Simulation summary

| Crystal | Symmetry | Method | V/N [Å3/atom] |
|---|---|---|---|
| MnCl | Pm-3m | r²SCAN+U+rVV10 | 21.5 |